DFT results

We ran r²SCAN+U+rVV10 shifted to the HSE06 gap on MnK3Rb3Br8 (R-3m, no. 166) and found that its onset of direct absorption at 1 per μm is 5.26 eV, its theoretical onset above band gap is 0.70 eV, its onset of direct absorption at 10 per μm is 5.97 eV, its direct absorption at 589 nm is 0.00 per μm and its efficiency of an ideal solar cell 0.5 μm thick by direct absorption is 0.0 %.

When TeSe2 (P-3m1) is calculated with r²SCAN+D4, the bulk modulus is 28 GPa.

When O vacancy in K2Ca6Si4O15 (P2/c) (site 4g at 0.29 0.49 0.99) is calculated with r²SCAN with HSE06 band edges (remark: further charges may be stable), the emission width at 300 K (hole capture at charge 0) is 0.77 eV.

We ran r²SCAN+rVV10 on NbPdSe5 (Cmcm) and found that its mean Bader charge (Pd) is 0.25 e, its mean Bader charge (Nb) is 1.70 e and its mean Bader charge (Se) is -0.39 e.

We ran r²SCAN + spin-orbit coupling on electrons in Li2SnF6 (P42/mnm) and found that its Seebeck coefficient at 900 K (doping 1e+18 per cm³) is -607 μV/K, its Seebeck coefficient at 900 K (doping 1e+19 per cm³) is -410 μV/K, its Seebeck coefficient at 900 K (doping 1e+20 per cm³) is -219 μV/K and its Seebeck coefficient at 900 K (doping 1e+21 per cm³) is -68 μV/K.

We ran r²SCAN+rVV10 and r²SCAN on Ba2Hf3Se8 (C2/m) and found that its strongest infrared line is 109 cm-1, its strongest infrared line's intensity is 932 km/mol, its total infrared intensity is 4057 km/mol and its highest polar longitudinal frequency is 238 cm-1.

When cubic platinum(110) on top of tetragonal Zr3Te(110) is calculated with r²SCAN+rVV10, the work of separation is 6.42 J/m², the shortest distance across is 2.55 Å and the contact potential is 1.87 eV.

We ran DFT-r2SCAN on rhombohedral B4C and found that its electronic permittivity is 7.84, its ionic permittivity is 0.90, its refractive index is 2.80, its birefringence is 0.282, its reflectance below the gap is 0.224 and its electronic polarisability is 6.12 Å³ per formula unit. Experimentally, B4C (R-3m) has a refractive index of 3.231 (trigonal, at 589 nm).

We ran DFT-r2SCAN on GaCu3La2 (Imm2, no. 44) and found that its interband ε2 (0.5 eV) is 109, its interband ε2 (0.75 eV) is 70, its interband ε2 (1 eV) is 46, its interband ε2 (1.25 eV) is 27, its interband ε2 (1.5 eV) is 19 and its interband ε2 (2 eV) is 13.

When Fe3UB2(10-10) surface (P6/mmm, no. 191) (B-terminated, with 2 Fe beneath) is calculated with DFT-r2SCAN, the work function is 5.00 eV.

When In6Au3Pd (P3m1, no. 156) is calculated with DFT-PBEsol, the theoretical band gap is 0.00 eV.

When Sn4Pt2Ba3 (C2/m, no. 12) is calculated with DFT-r2SCAN, the mean interband ε2 from 800 to 2500 nm is 25.

We ran PET-OMat-S+D3(BJ) (machine-learned potential) on SnAgSb (F-43m, no. 216) and found that its lowest optical phonon at the zone centre (negative if imaginary) is 69.42 cm⁻¹.

When rock salt BaTe is calculated with PBE0, the formation energy is -2.09 eV per atom. Measurements on it find a formation enthalpy of -269.6 kJ/mol.

When AlSrLiSb2 (P3m1, no. 156) is calculated with r²SCAN + spin-orbit coupling, the valence spin splitting is 0.00 meV, the conduction spin splitting is 0.00 meV and the conduction spin splitting coefficient α is 0.17 eV Å.

When ZrCa6Se8 (Fm-3m, no. 225) is calculated with r²SCAN+rVV10, the mean Bader basin volume (Ca) is 13.7 Å³, the mean Bader basin volume (Zr) is 13.6 Å³ and the mean Bader basin volume (Se) is 38.0 Å³.